Calculated properties

Pd3Au (space group I4/mmm) by HSE12 → lowest optical-branch frequency at the BZ center (negative for an imaginary mode) 117.3 1/cm
Al4PAsSb2 (space group No. 25) by SevenNet-l3i5 (machine-learned potential) → lowest optical-branch frequency at the BZ center (negative for an imaginary mode) 65.55 1/cm
SrHfNb2O8 (space group No. 164), lattice parameters set to SrHfV2O8 values by DFT (PBEsol) → lowest optical-branch frequency at the BZ center (negative for an imaginary mode) -95.04 1/cm, ε∞ (isotropic average) 3.900, direction-averaged n(0) 1.975, birefringence (ne − no) -0.007
Cu2As (space group No. 129) by MACE-MPA-0 (machine-learned potential) → lowest optical-branch frequency at the BZ center (negative for an imaginary mode) 63.13 1/cm